Computed values

non-crystalline Hf0.3333O0.6667, F-on-O substitution (F(O)), site average / HSE06 (remark: this method failed its lab check; a learned potential made the glass; only 2 of 6 sites gave a value) / Anderson effective correlation energy U for the 0 charge state -0.46 eV